DFT results

F₉K₃MgNi₂ (P3̄m1, trigonal) by r2SCAN+U => site-averaged Ni spin moment (incl. induced contributions) 2 Bohr magnetons
AgO₈Se₂Zn (C2/m, monoclinic) by r²SCAN => site-averaged Ag spin moment (incl. induced contributions) 1 Bohr magnetons
Ba₂O₄Rh (I4/mmm, tetragonal) by r²SCAN => site-averaged Rh spin moment (incl. induced contributions) 1.12 Bohr magnetons
Cu₃GdO₈Pb₂Sr₂ (P4/mmm, tetragonal) by r²SCAN => site-averaged Gd spin moment (incl. induced contributions) 6.98 Bohr magnetons
FeGeOTe (P212121) by r²SCAN => site-averaged Fe spin moment (incl. induced contributions) 3.76 Bohr magnetons
Mn₂O₄Zn (I4₁/a, tetragonal) by r2SCAN+U => site-averaged Mn spin moment (incl. induced contributions) 4 Bohr magnetons
CSc₂ (P3̄m1, trigonal) by r²SCAN (remark: The state that began with all its spins parallel has moments of quite other sizes, and lies 26 meV per spin above this order in r2SCAN, which is far more than in the model. So its spins don't follow the model, and none of these values can be relied on) => site-averaged Sc spin moment (incl. induced contributions) 0.21 Bohr magnetons
Cl₃KMn (Pnma, orthorhombic) by r2SCAN+U => site-averaged Mn spin moment (incl. induced contributions) 5 Bohr magnetons